Calculated properties

[DFT-r2SCAN] Pd6GaGe (I-42m): V_zz(Ga) = -4.57 ×10²¹ V/m², (V_xx − V_yy)/V_zz at the Ga site = 0.00, absolute value of the nuclear quadrupole coupling constant of gallium = 18.9 MHz, highest Ga NQR frequency = 9.45 MHz, V_zz(Ge) = -6.00 ×10²¹ V/m², (V_xx − V_yy)/V_zz at the Ge site = 0.00
[DFT-r2SCAN] Y3O3Te (R-3): V_zz(Y) = 2.72 ×10²¹ V/m², (V_xx − V_yy)/V_zz at the Y site = 0.66, V_zz(O) = -1.76 ×10²¹ V/m², (V_xx − V_yy)/V_zz at the O site = 0.33, absolute value of the nuclear quadrupole coupling constant of oxygen = 1.09 MHz, highest O NQR frequency = 0.320 MHz
[DFT-r2SCAN] Zr2CuAu (Pmma): V_zz(Cu) = -1.71 ×10²¹ V/m², (V_xx − V_yy)/V_zz at the Cu site = 0.49, absolute value of the nuclear quadrupole coupling constant of copper = 9.08 MHz, highest Cu NQR frequency = 4.72 MHz
[DFT-r2SCAN] La12Ru6Bi (Im-3): V_zz(La) = -12.3 ×10²¹ V/m², (V_xx − V_yy)/V_zz at the La site = 0.36, absolute value of the nuclear quadrupole coupling constant of lanthanum = 61.3 MHz, highest La NQR frequency = 13.0 MHz, V_zz(Ru) = 6.03 ×10²¹ V/m², (V_xx − V_yy)/V_zz at the Ru site = 0.98
[r2SCAN+U] Ag2MnAuCl8 (P-1): V_zz(Ag) = 1.32 ×10²¹ V/m², (V_xx − V_yy)/V_zz at the Mn site = 0.53
[r2SCAN+rVV10] Pb3(BO3)2 (C2/m): V_zz(B) = 2.65 ×10²¹ V/m², (V_xx − V_yy)/V_zz at the B site = 0.07, absolute value of the nuclear quadrupole coupling constant of boron = 2.60 MHz, highest B NQR frequency = 1.30 MHz
[r2SCAN+rVV10] C6H6ClNO2 (P21/c): V_zz(N) = -3.83 ×10²¹ V/m², (V_xx − V_yy)/V_zz at the N site = 0.80, absolute value of the nuclear quadrupole coupling constant of nitrogen = 1.89 MHz, highest N NQR frequency = 1.79 MHz, V_zz(Cl) = 35.9 ×10²¹ V/m², (V_xx − V_yy)/V_zz at the Cl site = 0.04
[DFT-r2SCAN] ZnGa12Al7 (R-3): V_zz(Zn) = -2.58 ×10²¹ V/m², (V_xx − V_yy)/V_zz at the Zn site = 0.00, absolute value of the nuclear quadrupole coupling constant of zinc = 7.62 MHz, highest Zn NQR frequency = 2.29 MHz
[DFT-r2SCAN] Hf3Co7Ni2 (R-3m): V_zz(Ni) = -0.51 ×10²¹ V/m², (V_xx − V_yy)/V_zz at the Ni site = 0.00, absolute value of the nuclear quadrupole coupling constant of nickel = 1.98 MHz, highest Ni NQR frequency = 0.989 MHz
[r2SCAN+rVV10] Gd2(C3H2O6)3·6H2O (R32): V_zz(Gd) = -4.19 ×10²¹ V/m², (V_xx − V_yy)/V_zz at the Gd site = 0.00, absolute value of the nuclear quadrupole coupling constant of gadolinium = 129 MHz, highest Gd NQR frequency = 64.4 MHz
[r2SCAN+rVV10] Na2LiAgI4 (Pmn21): V_zz(Na) = -0.25 ×10²¹ V/m², (V_xx − V_yy)/V_zz at the Na site = 0.22, absolute value of the nuclear quadrupole coupling constant of sodium = 0.630 MHz, highest Na NQR frequency = 0.318 MHz, V_zz(Li) = 0.007 ×10²¹ V/m², (V_xx − V_yy)/V_zz at the Li site = 0.17
[r2SCAN+rVV10] PdZrSe2 (P21/c): V_zz(Zr) = -8.40 ×10²¹ V/m², (V_xx − V_yy)/V_zz at the Zr site = 0.98, absolute value of the nuclear quadrupole coupling constant of zirconium = 35.8 MHz, highest Zr NQR frequency = 9.48 MHz